Calculated properties

tetragonal Ag2 B1 Ga1 O4 (I-4, tetragonal) was studied in r²SCAN, where its volume of the unit cell (Z = 2) equals 179.8 Å³ and its volume per atom equals 11.24 Å³.

Ag2FeGeSe4 (Pmn21) was studied in HSE06 (remark: not the ground state), where its unit cell volume equals 404.7 Å³, its number of formula units Z equals 2 and its volume per atom equals 25.30 Å³.